Computed values

Ba4 O12 Pd3 Tb1 [C2/m, No. 12] by HSE06 (remark: 4f moments left out) => magnitude of the largest O magnetic moment within atomic spheres 0.16 Bohr magnetons, magnitude of the largest Pd magnetic moment within atomic spheres 0.12 Bohr magnetons
CaVO3 [C2/c] by HSE06 => magnitude of the largest V magnetic moment within atomic spheres 0.76 Bohr magnetons
Cs2NaFeF6 [Fm-3m] by HSE06 => magnitude of the largest Fe magnetic moment within atomic spheres 4.14 Bohr magnetons
Cr1 H8 La1 Mg2 [P-3m1, No. 164] by HSE06 => magnitude of the largest Cr magnetic moment within atomic spheres 0.74 Bohr magnetons
Br6 K1 Sr1 Ti1 [Cc, No. 9] by HSE06 => magnitude of the largest Ti magnetic moment within atomic spheres 0.87 Bohr magnetons
SrUO3 [Pnma] by HSE06 => magnitude of the largest U magnetic moment within atomic spheres 1.66 Bohr magnetons
C4H16Cl2CuN4O8 [P-1, No. 2] by HSE06 => magnitude of the largest Cu magnetic moment within atomic spheres 0.69 Bohr magnetons
LiAlVF6 [P-31c] by HSE06 => magnitude of the largest V magnetic moment within atomic spheres 2.29 Bohr magnetons
Cu3 Mn4 O12 Zn1 [Im-3, No. 204] by HSE06 => magnitude of the largest Mn magnetic moment within atomic spheres 2.59 Bohr magnetons, magnitude of the largest Cu magnetic moment within atomic spheres 0.71 Bohr magnetons
(NH4)2TiF5 [Pnma] by HSE06 => magnitude of the largest Ti magnetic moment within atomic spheres 0.69 Bohr magnetons
F6 Mo1 V1 [Fm-3m, No. 225] by HSE06 => magnitude of the largest Mo magnetic moment within atomic spheres 1.74 Bohr magnetons, magnitude of the largest V magnetic moment within atomic spheres 1.53 Bohr magnetons
Cs1 Pa3 Rb2 S8 [Cm, No. 8] by HSE06 => magnitude of the largest Pa magnetic moment within atomic spheres 0.91 Bohr magnetons
Ta2NbSe2S4 [P3m1] by HSE06 => magnitude of the largest Nb magnetic moment within atomic spheres 0.58 Bohr magnetons, magnitude of the largest Ta magnetic moment within atomic spheres 0.39 Bohr magnetons
F5 Li3 Ni3 O3 [Cm, No. 8] by HSE06 => magnitude of the largest Ni magnetic moment within atomic spheres 1.74 Bohr magnetons, magnitude of the largest O magnetic moment within atomic spheres 0.16 Bohr magnetons
MnSeO3 [P21/c] by HSE06 => magnitude of the largest Mn magnetic moment within atomic spheres 4.21 Bohr magnetons; vs lab value: MnSeO3 (perovskite, Pnma): ordered moment = 4.64 μB (for Mn, 2.6 K, neutron powder diffraction)
In1 Ni1 Se3 Ti1 [P2_1/m, No. 11] by HSE06 => magnitude of the largest Ni magnetic moment within atomic spheres 0.96 Bohr magnetons